First-principles data

Sr₂YSbO₆ (space group R3̄) by r²SCAN -> first-neighbor distance r(Sb–O) 1.99 Å, first-neighbor distance r(Y–O) 2.22 Å, first-neighbor distance r(Sr–O) 2.54 Å
Li8Bi2Po (space group Immm) by r²SCAN -> energy above the convex hull 17 meV atom⁻¹, E_coh 2.48 eV per atom, ρ 4.98 g/cm³, ΔH_f (incl. SOC) -0.677 eV per atom
InSnSb (space group P6₃mc), uniaxially strained by +2.4% along [0001], zero transverse strain by PBEsol -> lowest optical phonon frequency at Γ (imaginary shown as negative) 45.07 cm-1
Zn3WN4 (space group Pmn21), Zn on W's site by DD-RSH-CAM -> ε(+3/+2) − E_v 0.37 eV, E_c − ε(+3/+2) 3.84 eV, ε(+2/+1) − E_v 1.62 eV, E_c − ε(+2/+1) 2.59 eV, ε(−2/−3) − E_v 2.49 eV, E_c − ε(−2/−3) 1.72 eV
Ag3AsSe4 (space group P-43m) by r²SCAN -> lattice parameter along the a axis 5.938 Å, ρ 5.666 g/cm³, average nearest-neighbor distance ⟨d_NN⟩ 2.485 Å, shortest bond length from As to its first coordination sphere 2.394 Å, maximum distance from As to its first-shell neighbors 2.394 Å
Ni(N2H5)2(SO4)2 (space group P-1) by r2SCAN+U+rVV10 -> modulus of the sulfur nuclear quadrupole coupling e²Qq/h 1.93 MHz, S NQR frequency ν_NQR (highest line) 1.02 MHz
AlBiO3 (space group C2/m), +2% biaxial strain in the (001) plane by TASK -> effective mass of electrons 0.80 m_e
ordered CdAlSi₀.₅Ge₀.₅O₄F (space group C2), [010] axis strained uniaxially by -1.6% by PBEsol -> atomic volume 10.9 Å^3/atom
Zn₃BeS₄ (space group R3m), conduction electrons by HSE06 + SOC -> S (300 K, doping 1e+18 cm⁻³) -306 μV/K, S (300 K, doping 1e+19 cm⁻³) -131 μV/K, S (300 K, doping 1e+20 cm⁻³) -70 μV/K
Pb₂GeS₄ (space group P2₁) by r2SCAN+rVV10 -> pressure coefficient of the mean refractive index 83.34 10⁻³ per GPa, maximum stress-optic coefficient 78.8 per TPa, highest AO figure of merit for longitudinal acoustic waves 381.23 10⁻¹⁵ s³/kg, highest value of the Brillouin figure n⁷p²/(ρv) 6956.7 10⁻⁹ m² s/kg
ordered Cs₁.₂₅K₀.₇₅S₀.₅Se₀.₅ (space group Cm), [100] axis strained uniaxially by -2.4% by optB88-vdW -> calculated band-gap energy 1.74 eV
ordered Hg₀.₅Cd₀.₅Te (space group Cm) by r2SCAN + SOC (remark: The undoped crystal's own electrons and holes change the coefficient by 10 μV/K or more up to 10¹⁸ per cm³ at 300 K, up to 10¹⁹ at 600 K and up to 10²⁰ at 900 K, and the second set's often at heavier doping and lower temperature too. Those values, of which some even have their sign reversed, hang on the gap, and on giving electrons and holes the same relaxation time. r2SCAN usually makes a gap too narrow. HSE06 gives these bands a gap of 0.45 eV) -> undoped thermopower S at room temperature with relaxation time inversely proportional to the DOS -154 μV/K, undoped thermopower S at 600 K with relaxation time inversely proportional to the DOS -77 μV/K, undoped thermopower S at 900 K with relaxation time inversely proportional to the DOS -58 μV/K
Cs2MnBr4Cl2 (space group I4/mmm) by r2SCAN+U+rVV10 -> largest local spin moment inside an integration sphere 3.38 μ_B
CsRuBr₆ (space group F4̄3m) by r2SCAN+rVV10 -> energy above the convex hull 53 meV atom⁻¹, E_coh 2.78 eV per atom, ρ 4.20 g/cm³
Cs₃Dy₃PaS₈ (space group R3̄m) by r2SCAN+rVV10 shifted to the HSE06 gap -> n_⊥c (λ = 589 nm) 2.27, n_c(589 nm) 2.07
Mg₂PtSn₂ (space group C2/m) by r²SCAN -> L* 77, a* 1, b* coordinate in CIELAB colour space -2, C* value in CIELAB color space 2
Ni₃TiTe₄ (space group P4̄3m) by r²SCAN -> shear modulus 16.9 GPa, Young's modulus 44.7 GPa, transverse contraction ratio 0.32, ρ 6.52 g/cm³, bulk modulus B 41.6 GPa, universal elastic anisotropy (A_U) 0.08
Sc₃Si (space group Pnma) by r²SCAN -> C44 49.6 GPa, C55 44.4 GPa, C66 64.2 GPa
Sm₃Si₆N₁₁ (space group P4bm) by r²SCAN -> position of the strongest Raman peak 185 cm-1, area % of the strongest Raman peak 17, Raman scattering efficiency S of the strongest mode 79 ×10⁻⁹ per cm per sr, Raman efficiency (total) 460 ×10⁻⁹ per cm per sr, average electronic contribution to the dielectric constant 4.99
Zr₂TiNi₂Pd₂As₄ (space group Pm) by r2SCAN + SOC (remark: The undoped crystal's own electrons and holes change the coefficient by 10 μV/K or more up to 10²⁰ per cm³ at 300 K, up to 10²¹ at 600 K and up to 10²¹ at 900 K, and the second set's often at heavier doping and lower temperature too. Those values, of which some even have their sign reversed, hang on the overlap, and on giving electrons and holes the same relaxation time. r2SCAN can close a real gap. HSE06 gives these bands no gap) -> undoped electrical conductivity over relaxation time at room temperature 14 ×10¹⁸ per Ω m s, undoped electrical conductivity over relaxation time at 600 K 19 ×10¹⁸ per Ω m s, undoped electrical conductivity over relaxation time at 900 K 23 ×10¹⁸ per Ω m s
Ca₃ZnO₄ (space group P4/mmm), conduction electrons by r2SCAN + SOC -> maximum power factor per unit relaxation time (PF/τ) at room temperature 2.6 ×10¹⁰ W/(m K² s), maximum power factor per unit relaxation time (PF/τ) at 600 K 7.2 ×10¹⁰ W/(m K² s), maximum power factor per unit relaxation time (PF/τ) at 900 K 13 ×10¹⁰ W/(m K² s)
SrCu₂P₂ (space group P4/nmm) by r²SCAN -> imaginary part of the interband dielectric function at 3 eV 11, imaginary part of the interband dielectric function at 5 eV 8.7
SrPa2Cl11 (space group I4/mcm) by r2SCAN+rVV10 -> formation energy -2.29 eV per atom
Y₇Rh₃ (space group P6₃mc), dilute Cu impurity by r²SCAN (remark: it replaces Rh; with a chemical potential of -1.79 eV for the replaced atom) -> E_sol relative to the pure solute element -0.07 eV